DFT results

## Ag1 Ca1 F6 Fe1 (space group P4_2nm, #102)
r2SCAN+U results
magnetic moment: 0.0 μB per atom

## Ba2 Ge1 Ir1 Pt1 (space group P4/nmm, #129), neutral Ir vacancy (V_Ir), 30-atom host supercell
rev-vdW-DF2 results
density of states within about 0.4 eV of the Fermi level: 0.442 states/eV per atom